| Formula | Symmetry | Case | Method | Work function [eV] |
|---|---|---|---|---|
| Pt5Pd4 | Immm | (010) surface, 12.4 Å film | DFT-r2SCAN | 5.18 |
| Ir2CaP2 | P3221 | (10-10) face, terminated by a half layer of P, with P and Ir beneath | DFT-r2SCAN | 4.92 |
| SnCdAg2Te2Se2 | Fmm2 | (010) face, Ag2Te2-terminated, with CdSnSe2 beneath | r2SCAN+rVV10 | 5.41 |
| Sn2La4O | I4/mmm | (100) face, 12.1 Å thick | HSE12s | 2.83 |